Computed values

At the HSE06 level, Au5Pt3 in P4/mmm shows a unit-cell volume of 132.4 Å³ and a number of formula units Z of 1.
At the optB88-vdW level, NbP₂Sc in #160 shows a unit-cell volume (hexagonal axes) of 209.2 Å³ and a number of formula units Z of 3.
According to HSE06, SrPoO3 in R3c has a unit-cell volume (hexagonal axes, Z = 6) of 519.3 Å³ and a volume per atom of 17.31 Å³.
According to r2SCAN, RbBiS2 in R3m has a unit-cell volume (hexagonal axes, 12 atoms) of 347.7 Å³.